Simulation summary

r2SCAN with spin–orbit coupling predicts that electrons in Sr2InGaO5 (space group Cmc21) has a thermopower S with 1e+18 carriers/cm³ at 300 K of -351 μV K⁻¹, a thermopower S with 1e+19 carriers/cm³ at 300 K of -166 μV K⁻¹ and a thermopower S with 1e+20 carriers/cm³ at 300 K of -47 μV K⁻¹. r²SCAN gives CdGeO3 perovskite (temp. 300 K) a single-grain lattice thermal conductivity κl (a axis, 100 nm grain) of 4.5 W/m·K, a grain-interior phonon thermal conductivity parallel to b at 100 nm grain size of 4.7 W/m·K and a single-grain lattice thermal conductivity κl (c axis, 100 nm grain) of 4.5 W/m·K. r2SCAN with spin–orbit coupling predicts that LiCuSn2Cl6 (space group R3) has a VB spin splitting of 19 meV, a linear-in-k valence-band spin-splitting parameter of 0.06 eV Å, a conduction band spin-splitting energy of 3 meV and a coefficient α of the linear-in-k spin splitting in the conduction band of 0.10 eV Å. r²SCAN predicts that SrCa3Cu2O6 (space group Cm, No. 8) has a vibrational free energy at 50 K of 54 meV per atom, a vibrational free energy at 100 K of 53 meV per atom, a vibrational free energy at 200 K of 43 meV per atom, a vibrational free energy at 298 K of 25 meV per atom, a vibrational free energy at 600 K of -70 meV per atom and a vibrational free energy at 1000 K of -253 meV per atom. r²SCAN gives Au2AgCuIn2 (space group P-4m2, No. 115) a lattice parameter along the a axis of 4.231 Å and a lattice constant c of 7.023 Å. r²SCAN gives CaMgPt (space group P-62m, No. 189) a N_3d(EF) of Ca in states/(eV·Ca atom) of 0.25 and a N_5d(EF) of Pt in states/(eV·Pt atom) of 0.11. r2SCAN+rVV10 gives Pr2GeBr2 (space group P-3m1, No. 164) a conduction-band density-of-states effective mass of 0.96 m_e, a NC (300 K) of 2.4e+19 cm⁻³, an energy difference between the first and second conduction bands of 2.39 eV, a hole effective mass of 1.2 m_e, a valence band DOS mass of 2.5 m_e and an effective density of states at the valence band edge at 300 K of 1e+20 cm⁻³. r²SCAN predicts that ScNi4Rh (space group F-43m) has a fractional change in magnetic moment per fractional change in volume of 1.47 and a bulk modulus (K) of 187 GPa.